First-principles data

When interstitial Se in Cd3SeS2 (space group Fdd2) is calculated with r2SCAN+rVV10 with HSE06 band edges, the (+2/+1) double donor level above the valence band is 0.40 eV, the (+2/+1) double donor level below the conduction band is 1.50 eV, the (+1/0) donor level above the valence band is 0.53 eV and the (+1/0) donor level below the conduction band is 1.37 eV.
We ran r2SCAN meta-GGA on the oxygen–oxygen complex (O_i–O_i) in InGaZnO4 (space group P2/m) (ordered alloy structure) (remark: O_i–O_i(-4) may not be converged; at or just beyond a band edge in HSE06) and found that its (-2/-4) transition level above the valence band is 2.00 eV.
We ran HSE06 hybrid DFT on a carbon interstitial in glassy lanthanum-silicon-oxygen (18.2 at.% La, 18.2 at.% Si and 63.6 at.% O) (mean across sites) (remark: this method failed its lab check; a learned potential made the glass) and found that its (+1/-1) transition level above the valence band is 3.48 eV, its (+1/-1) transition level below the conduction band is 2.36 eV, its (0/-2) transition level above the valence band is 3.68 eV, its (0/-2) transition level below the conduction band is 2.15 eV, its (-1/-3) transition level above the valence band is 4.25 eV and its (-1/-3) transition level below the conduction band is 1.59 eV.
We ran r2SCAN with HSE06 band edges on a native oxygen interstitial in t-ZrO2 and found that its (+2/0) transition level above the valence band is 1.53 eV, its (+2/0) transition level below the conduction band is 4.18 eV, its (0/-2) transition level above the valence band is 2.40 eV and its (0/-2) transition level below the conduction band is 3.30 eV.
When nickel on the cadmium site in rock-salt CdO is calculated with r2SCAN with HSE06 band edges, the (+2/+1) double donor level above the valence band is 0.87 eV, the (+2/+1) double donor level below the conduction band is 0.03 eV, the (+1/0) donor level above the valence band is 0.89 eV and the (+1/0) donor level below the conduction band is 0.01 eV.
When antisite silicon on the hafnium sublattice in HfSiO4 (space group I4_1/amd) is calculated with PBE0, the (+1/0) donor level above the valence band is 0.99 eV, the (0/-1) acceptor level above the valence band is 5.59 eV and the (-1/-2) double acceptor level above the valence band is 5.79 eV.
When sulfur on the fluorine site in Ba3HfF10 (space group Cmcm) (at (x, y, z) = (0.16, 0.6, 0.25), Wyckoff 8g) is calculated with r2SCAN with HSE06 band edges (remark: further charges may be stable), the (0/-1) acceptor level above the valence band is 4.43 eV and the (0/-1) acceptor level below the conduction band is 4.52 eV.
When bromine on the sulfur site in CuPt2S4 (space group P2/m) (Wyckoff site 2m, x = 0.25, y = 0, z = 0.76) is calculated with HSE06 hybrid DFT, the (+1/0) donor level above the valence band is 0.85 eV and the (+1/0) donor level below the conduction band is 0.05 eV.
When the vacancy–niobium complex (V_W–Nb_W) in 2H-WSe2 (space group P6_3/mmc) is calculated with r2SCAN meta-GGA (remark: at or just beyond a band edge in HSE06), the (+1/0) donor level above the valence band is -0.23 eV.
When interstitial H in LaY3O6 (space group C2) is calculated with r2SCAN with HSE06 band edges (remark: further charges may be stable), the (+1/-1) transition level above the valence band is 3.17 eV and the (+1/-1) transition level below the conduction band is 2.02 eV.
When a phosphorus vacancy in Ga4As3P (space group P-43m) is calculated with r2SCAN with HSE06 band edges (remark: further charges may be stable), the (+3/+1) transition level above the valence band is 0.08 eV, the (+3/+1) transition level below the conduction band is 1.59 eV, the (+1/-1) transition level above the valence band is 0.73 eV, the (+1/-1) transition level below the conduction band is 0.94 eV, the (-1/-3) transition level above the valence band is 1.45 eV and the (-1/-3) transition level below the conduction band is 0.22 eV.
We ran r2SCAN with HSE06 band edges on P vacancy in InAlP2 (space group P-4m2) and found that its (+3/+1) transition level above the valence band is 0.04 eV, its (+3/+1) transition level below the conduction band is 2.23 eV, its (+1/0) donor level above the valence band is 1.47 eV, its (+1/0) donor level below the conduction band is 0.80 eV, its (0/-1) acceptor level above the valence band is 1.84 eV and its (0/-1) acceptor level below the conduction band is 0.43 eV.
When P on Zn's site in Sr2ZnP2 (space group Cmc21) is calculated with r2SCAN+rVV10 with HSE06 band edges (remark: further charges may be stable), the (-1/-3) transition level above the valence band is 1.40 eV and the (-1/-3) transition level below the conduction band is 0.15 eV.
When chlorine on the oxygen site in C28H20Br2HgN8O2 (space group P-1) is calculated with HSE06 hybrid DFT (remark: further charges may be stable), the (+1/0) donor level above the valence band is 0.87 eV and the (+1/0) donor level below the conduction band is 1.62 eV.
We ran r2SCAN+rVV10 with HSE06 band edges on zirconium on the scandium site in ScPSe3S (space group P-1) (remark: further charges may be stable) and found that its (+1/0) donor level above the valence band is 1.42 eV and its (+1/0) donor level below the conduction band is 0.58 eV.
We ran r2SCAN with HSE06 band edges on Ca on Ge's site in CaGeO3 (space group I41/a) (site 4b at 0 0.25 0.62) (remark: further charges may be stable) and found that its (-1/-2) double acceptor level above the valence band is 1.70 eV and its (-1/-2) double acceptor level below the conduction band is 2.88 eV.
We ran r2SCAN with HSE06 band edges on Fe on Cu's site in CuAlTeSe (space group Cc) and found that its (+1/0) donor level above the valence band is 0.92 eV and its (+1/0) donor level below the conduction band is 1.24 eV.
We ran DD-RSH-CAM on a nitrogen vacancy in Hf3O3N2 (space group Cmcm) (remark: further charges may be stable) and found that its (-1/-2) double acceptor level above the valence band is 4.86 eV, its (-1/-2) double acceptor level below the conduction band is 0.56 eV, its (-2/-3) triple acceptor level above the valence band is 5.15 eV and its (-2/-3) triple acceptor level below the conduction band is 0.26 eV.
When chlorine on the oxygen site in Pd(IO3)2 (space group Pbca) (on the 8c site with fractional coordinates (0.12, 0.68, 0.61)) is calculated with r2SCAN+rVV10 with HSE06 band edges, the (+1/0) donor level above the valence band is 1.58 eV, the (+1/0) donor level below the conduction band is 1.27 eV, the (0/-1) acceptor level above the valence band is 1.79 eV and the (0/-1) acceptor level below the conduction band is 1.06 eV.
When F on Te's site in alpha-As2Te3 (space group C2/m) (site 4i at 0.28 0 0.34) is calculated with HSE06 hybrid DFT, the (+1/-1) transition level above the valence band is 0.57 eV and the (+1/-1) transition level below the conduction band is 0.18 eV.
When Hg vacancy in AgHg2AlS4 (space group I-42m) is calculated with HSE06 hybrid DFT (remark: further charges may be stable), the (+4/+2) transition level above the valence band is 0.07 eV, the (+4/+2) transition level below the conduction band is 1.49 eV, the (+2/0) transition level above the valence band is 0.60 eV, the (+2/0) transition level below the conduction band is 0.96 eV, the (0/-2) transition level above the valence band is 0.71 eV and the (0/-2) transition level below the conduction band is 0.85 eV.
When S on P's site in CaAgP (space group P-62m) (site 2d at 1/3 2/3 0.5) is calculated with HSE06 hybrid DFT, the (+1/0) donor level above the valence band is 0.15 eV and the (+1/0) donor level below the conduction band is 0.00 eV.
When sulfur on the oxygen site in α-quartz GeO2 (space group P3_121) is calculated with PBE0 (remark: the host may rearrange around S_O(+2)), the (+2/+1) double donor level above the valence band is 1.64 eV.
When a phosphorus vacancy in Ca5Al2P6 (space group Pbam) (site multiplicity 4, Wyckoff letter h, frac. coords 0.01 0.41 0.5) is calculated with HSE06 hybrid DFT (remark: further charges may be stable), the (+1/0) donor level above the valence band is 0.71 eV, the (+1/0) donor level below the conduction band is 0.48 eV, the (0/-1) acceptor level above the valence band is 0.99 eV and the (0/-1) acceptor level below the conduction band is 0.20 eV.